With r2SCAN meta-GGA, we obtain for MgSnP2O8 [C2/m] a volume of the conventional unit cell (Z = 2) of 271.9 Å³ and a volume per atom of 11.33 Å³.

With LAK, we obtain for Ag2LaSi2 [P4/mmm] a volume of the conventional unit cell of 104.6 Å³ and a number of formula units Z of 1.

Calculations on ordered RuCoCuAl<sub>0.5</sub>Ga<sub>0.5</sub> [P4mm] with r2SCAN meta-GGA (remark: doubtful) yield a volume of the conventional unit cell (8 atoms) of 98.55 Å³.

Calculations on Cr3Si-type triniobium aluminide with r2SCAN+rVV10 yield a volume of the conventional unit cell of 138.4 Å³, a number of formula units Z of 2 and a volume per atom of 17.30 Å³.

With optB88-vdW, we obtain for Zr<sub>2</sub>SnPtS<sub>8</sub> [C2/m] a volume of the conventional unit cell of 529.8 Å³, a number of formula units Z of 2 and a volume per atom of 22.08 Å³.

With r2SCAN meta-GGA, we obtain for Ba<sub>4</sub>PbBi<sub>3</sub>O<sub>12</sub> [P-1] a volume of the conventional unit cell (Z = 1) of 327.6 Å³ and a volume per atom of 16.38 Å³.

With r2SCAN meta-GGA, we obtain for ScTi<sub>6</sub>C<sub>3</sub> [R-3m] a volume of the conventional unit cell (hexagonal axes) of 427.5 Å³ and a number of formula units Z of 3.

Calculations on Zn<sub>2</sub>TeSe [I-42d] with HSE06+D3 yield a volume of the conventional unit cell of 395.8 Å³ and a number of formula units Z of 4.